Simulation summary

CaCuO2 (#65) | N12 | cell volume V (Z = 4): 184.5 Å³
KYZrO4 (Pmmn) | r2SCAN | unit cell volume (28 atoms): 493.9 Å³ | volume per atom: 17.64 Å³
CsFe2PdCl8 (#12) | r2SCAN+U+rVV10 | volume of the unit cell (Z = 2): 676.6 Å³ | volume per atom: 28.19 Å³
SrCdO2 (Pmmn) | HSE06 | volume of the conventional unit cell: 119.2 Å³ | number of atoms in the cell: 8
Rh3CdB (#221) | PBE | volume of the conventional unit cell (Z = 1): 70.85 Å³
Li2SnGeSe3S (#8) | SevenNet-l3i5 (machine-learned potential) | unit cell volume: 400.8 Å³ | number of atoms in the cell: 16
Pb2BiNbO6 (#38) | r2SCAN | unit cell volume (Z = 2): 340.0 Å³ | volume per atom: 17.00 Å³
CaF2 (Fm-3m) | PET-OMat-S (machine-learned potential) | volume of the conventional unit cell (Z = 4): 167.9 Å³
MnP-type PdSi (#62) | LDA | unit cell volume: 114.9 Å³ | number of formula units Z: 4 | volume per atom: 14.37 Å³
Cr3MnIn2 (P4mm) | MACE-MPA-0 (machine-learned potential) | unit cell volume (Z = 1): 93.20 Å³
stannite-type Cu2CdGeTe4 | GAM | volume of the conventional unit cell (16 atoms): 505.8 Å³
CuSi4 (#68) | PET-OMAD-S (machine-learned potential) | unit cell volume (Z = 4): 286.1 Å³
C8H4Cr2Te8P2 (#64) | r2SCAN+rVV10 | unit cell volume: 1999 Å³ | number of atoms in the cell: 96
Be3P2 (I-42d) | r2SCAN+rVV10 | cell volume V: 261.6 Å³ | number of formula units Z: 4
MgAuInS2 (#11) | r2SCAN+rVV10 | cell volume V (Z = 2): 198.6 Å³
MoAl5 (#182) | MACE-MPA-0 (machine-learned potential) | conventional cell volume (12 atoms): 182.1 Å³